Computed values

Within mTASK, C8H6N2O2Se4 (P-1, No. 2) (+1.6% biaxial strain in the (100) plane) is found to have a directionally averaged hole effective mass (harmonic mean) of 0.628 m_0. Within r²SCAN, K2LiBS3 (C2, No. 5) is found to have an electron effective mass mn* (density of states) of 5.2 m_0, a NC (300 K) of 3e+20 per cm³, a spacing of the two lowest CBs of 0.20 eV, an effective mass of holes of 3.6 m_0, a mdh* of 5.1 m_0 and an effective density of states at the valence band edge at 300 K of 2.9e+20 per cm³.